Calculated properties

BEEF-vdW gives trigonal magnesium cadmium mercury sulfide MgCd3Hg2S6 [P3m1] a V/N of 26.4 Å^3/atom.
r2SCAN gives cubic W-Fe-Ir compound WFe4Ir [F-43m] (remark: metallic, and in good metals electrons carry most of the heat) a B/G ratio of 2.13, a longitudinal sound velocity of 5.30 km/s, a shear-wave speed c_s of 2.85 km/s, a Debye velocity of 3.18 km/s, a characteristic Debye temperature Θ of 408 K and a κ_min of 1.1 W/m·K.
r²SCAN+rVV10 predicts that monoclinic CeSe2Br2 [C2/m] has a shortest Se–Se distance of 2.31 Å and a first-neighbor distance r(Ce–Br) of 2.88 Å.
r2SCAN predicts that monoclinic lanthanum silver sulfide La2AgS4 [P21/c] has a B/G ratio of 2.57, a longitudinal sound velocity of 4.39 km/s, a shear-wave speed c_s of 2.22 km/s, a Debye velocity of 2.49 km/s, a characteristic Debye temperature Θ of 260 K and a κ_min of 0.60 W/m·K.
r²SCAN+rVV10 predicts that a-Ge44Sb20Se36 (remark: a learned potential made the glass; this method failed its lab check; its conductivities tend to be low) has an Allen–Feldman thermal conductivity κ_AF at T = 100 K of 0.168 W/m·K, an Allen–Feldman thermal conductivity κ_AF at T = 150 K of 0.179 W/m·K, an Allen–Feldman thermal conductivity κ_AF at T = 200 K of 0.183 W/m·K, an Allen–Feldman thermal conductivity κ_AF at T = 250 K of 0.186 W/m·K, an Allen–Feldman thermal conductivity κ_AF at T = 400 K of 0.188 W/m·K and an Allen–Feldman thermal conductivity κ_AF at T = 500 K of 0.189 W/m·K.
r2SCAN predicts that orthorhombic Zr-Mo-Zn compound Zr6MoZn5 [Cmmm] has an average interband dielectric loss factor ε″ over the 800–2500 nm band of 31.
r2SCAN gives monoclinic beryllium cadmium selenide BeCdSe2 [Cm] a d_min(Cd–first shell) of 2.624 Å and a distance from cadmium to the furthest atom in its first coordination sphere of 2.642 Å.
r2SCAN gives AcPd2Al5 [Immm] a G of 56 GPa and an elastic modulus of 140 GPa.